PbI2 monolayer on a PtTe electrode | r2SCAN+rVV10 | unrelaxed work of separation W_sep 0.215 J/m^2 | vertical distance between the monolayer and the surface 3.643 Å | WF of the contact 4.788 eV | change in E_vac after adding the 2D layer -0.076 eV
30.1La2O3·49.6HfO2·20.3Al2O3 glass | r2SCAN+rVV10 (remark: a learned potential made the glass) | density d 6.66 g/cm^3
monoclinic Pu2BiK3Se6 (C2/m) | r2SCAN+rVV10 shifted to the HSE06 gap | calculated offset of the absorption onset above the band gap 0.15 eV | optical absorption edge at 10 μm⁻¹ (direct transitions only) 4.13 eV | linear absorption coefficient (direct transitions, 589 nm) 0.00 per μm | ideal PCE at 0.5 μm absorber thickness (direct transitions only) 6.1 %
Mg2Pb3S3Se2 (R-3m), -1% biaxial strain in the (10-10) plane | hybrid DFT (HSE06) | softest optical mode frequency at q = 0 (negative if unstable) 34.55 cm^-1